- AcPdI (space group R-3m): r2SCAN+rVV10 volume 34.9 A^3/atom
- SrAu3Ge (space group #129): r²SCAN EFG tensor eigenvalue Vzz for Sr 1.30 ×10²¹ V/m², (Vxx − Vyy)/Vzz at the Sr site 0.00, magnitude of e²qQ/h at the Sr site 9.59 MHz, frequency of the uppermost Sr NQR line 1.60 MHz, EFG tensor eigenvalue Vzz for Ge 3.37 ×10²¹ V/m², (Vxx − Vyy)/Vzz at the Ge site 0.00